- Cd2HgAsI3 [Pm]: BEEF-vdW formation energy -0.49 eV atom⁻¹